DFT (r2SCAN) predicts that TaSiSb (P4/nmm) has a total magnetic moment of 0.00 μB/formula unit.
DFT (r2SCAN) gives ZnUO4 (P2/c) a total magnetic moment of 0.00 μB/formula unit.